Calculated properties

compound & symmetry & system & theory & remark & result \\
\hline
Ga1 In1 S2 Se2 Zn1 & P1 & - & DFT-r2SCAN & - & largest longitudinal component of the piezoelectric stress tensor in any direction 0.26 C/m2; largest longitudinal piezoelectric charge coefficient 4.0 pC/N; maximum shear piezoelectric response d$_{shear}$ 7.7 pC/N; magnitude of the piezoelectric charge constant under hydrostatic pressure 0.5 pC/N; maximum longitudinal piezoelectric voltage coefficient 47.4 mV m/N; maximum thickness-mode electromechanical coupling coefficient k_t² 0.9 % \\
FePt6Hg & P4/mmm & on the lattice of FePt6Zn & PBEsol+DMFT & - & largest paramagnetic-state d-shell local moment at long times 2.738 Bohr magnetons; largest instantaneous d-electron local moment 2.913 Bohr magnetons \\
Zn5Te4S & Imm2 & S vacancy, in the growth that favours it most & r2SCAN+rVV10 with HSE06 band edges & - & defect formation energy with E$_{F}$ halfway between the VBM and CBM 1.64 eV \\
Cu2 La1 Sb2 Zr1 & P-3m1 & - & DFT-PBEsol & - & atomic volume 21 Å³/atom \\
Cl1 Cs1 H1 O1 Rb1 & Cm & neutral Cl vacancy defect, supercell of 30 atoms & r2SCAN+D4 & - & total magnetic moment per cell 1 Bohr magnetons; maximum atom-resolved spin moment 0.015 Bohr magnetons \\
C3 Ga1 Ti6 & P2$_{1}$/m & - & DFT-r2SCAN & - & ρλ product along the least favorable axis 50.3 ×10⁻¹⁶ Ω m²; current spin polarization 15 % \\
P63/mcm Ti5Si3(0001) on Pmn21 AgCu2PS4(010) & - & - & r2SCAN+rVV10 & - & shortest film–substrate distance 2.30 angstrom; dipole-induced potential shift at the interface -2.43 eV \\
K3GdI3Cl3 & R3 & - & r2SCAN+rVV10 & - & bulk modulus B 15 GPa \\
Hf2 La1 O24 Sr7 V6 & R-3m & double counting: following, bands: r2scan, kelvin: 600 & r2SCAN+DMFT at 600 K & - & percentage of magnetic-ion-derived states at the poorer edge of the DMFT gap E$_{g}$, reported as 0 if E$_{g}$ is zero or set by a wide band 0.00 % \\
In1 Ir1 Mg1 Zr1 & F-43m & - & DFT-PBEsol & - & bulk modulus B 142 GPa \\
Mg8 Rh1 & I4/mmm & - & DFT-r2SCAN & - & computed band gap 0.0 eV \\
Ca2AlAsO6 & Fm-3m & - & DFT-PBEsol & - & frequency of the lowest Γ-point optical mode (negative values denote imaginary frequencies) -193.3 cm⁻¹; mean high-frequency relative permittivity 3.979; directionally averaged long-wavelength refractive index 1.995; signed birefringence (n$_{ε}$ − n$_{ω}$) 0.000 \\
Ge1 Ir2 Ti1 & I4/mmm & - & DFT-r2SCAN & - & reflectance (λ = 450 nm) 54 %; reflectance (λ = 550 nm) 51 %; reflectance (λ = 633 nm) 51 %; reflectance (λ = 650 nm) 51 % \\
Ir1 La6 Mg23 & Fm-3m & - & DFT-r2SCAN & - & bulk modulus B 39 GPa \\
Pd2RhSb & P4/mmm & - & DFT-r2SCAN & - & zz component of the Sb electric-field-gradient tensor in its principal axis system 7.12 ×10²¹ V/m²; asymmetry parameter of the electric field gradient at Sb 0.00; Sb quadrupolar coupling magnitude 93.5 MHz; highest Sb NQR frequency 28.1 MHz \\
Na2 O6 Si1 U1 & P4$_{2}$/m & - & DFT-HSE06 & - & computed smallest valence-to-conduction band separation at the same k-point 4.23 eV; computed band gap with SOC 3.99 eV; computed spin-orbit-corrected direct band-gap energy 4.02 eV \\
Ga2 Ge1 Ni9 & P-3m1 & - & DFT-HSE06 & doubtful & E$_{f}$ -0.3 eV per atom \\
Al2 F2 O4 Si1 & Pnma & neutral F vacancy defect, F-rich conditions & DFT-r2SCAN & - & formation enthalpy 7.0 eV \\
Cu1 Nb1 Ni1 Zn1 & F-43m & - & DFT-r2SCAN & - & imaginary dielectric function ε$_{2}$ (interband only) at 3 eV 15; imaginary dielectric function ε$_{2}$ (interband only) at 5 eV 11 \\
C40H20F8N4O8 & P-1 & - & r2SCAN+rVV10 & - & average partial charge on carbon by Bader partitioning 0.41 e; average partial charge on hydrogen by Bader partitioning 0.21 e; average partial charge on oxygen by Bader partitioning -1.24 e; average partial charge on nitrogen by Bader partitioning -1.33 e; average partial charge on fluorine by Bader partitioning -0.68 e \\
In4 Pd5 Zn1 & P4/mmm & - & DFT-r2SCAN & - & stiffness coefficient c$_{11}$ 161 GPa; stiffness coefficient c$_{12}$ 127 GPa; stiffness coefficient c$_{13}$ 128 GPa; stiffness coefficient c$_{33}$ 160 GPa; stiffness coefficient c$_{44}$ 61.0 GPa; stiffness coefficient c$_{66}$ 60.2 GPa \\
Ga4AsP2Sb & I-4 & - & PET-OMat-S (machine-learned potential) & - & atomic volume 24 Å³/atom \\
Na2Co2B12O21 & C2/c & - & r2SCAN+U & - & shortest B–O distance 1.34 angstrom; shortest Co–O distance 2.00 angstrom; shortest Na–O distance 2.33 angstrom \\
Cr1 Ir1 Rh1 & I4mm & - & DFT-r2SCAN & - & mean Cr spin magnetic moment including the spin polarization it induces 1.89 Bohr magnetons \\
In1 Mg3 Se4 & P-43m & - & r2SCAN+rVV10 & - & reflectance (λ = 450 nm) 15 %; reflectance (λ = 550 nm) 14 %; reflectance (λ = 633 nm) 13 %; reflectance (λ = 650 nm) 11 % \\
VB$_{2}$/N-terminated diamond(001) metal-semiconductor junction & - & - & DFT-r2SCAN & - & interface energy per unit area 2.56 J/m² \\
Al1 Ti2 & Cmcm & - & DFT-r2SCAN & - & bulk modulus B 110 GPa \\
Rh2Si & Pnma & - & DFT-r2SCAN & - & bulk resistivity at room temperature 53 μΩ·cm \\
Bi1 Sr3 Te4 & I4/mmm & - & r2SCAN+rVV10 & - & zz component of the Bi electric-field-gradient tensor in its principal axis system 89.4 ×10²¹ V/m²; asymmetry parameter of the electric field gradient at Bi 0.00; Bi quadrupolar coupling magnitude 913 MHz; highest Bi NQR frequency 152 MHz \\
Rb2 S4 Zn3 & Ibam & (010) facet & DFT-r2SCAN & - & specific surface energy 0.4 J/m² \\
film of NiAl(110) on Li-ended γ-LiAlO2-structured LiAlO$_{2}$(101) & - & - & r2SCAN+rVV10 & this method failed a lab check: a work of adhesion's change between two substrates & interface separation energy 0.77 J/m²; work of adhesion (capped at twice the metal surface energy) 0.77 J/m²; contact angle θ 128 degrees \\
Sr2ScSbO6 & P21/c & Co on Sc's site & r2SCAN with HSE06 band edges & further charges may be stable & (4+/2+) charge transition level below the CBM 5.64 eV; (2+/1+) charge transition level below the CBM 5.14 eV; (1+/0) charge transition level above the VBM 1.05 eV; (1+/0) charge transition level below the CBM 4.66 eV \\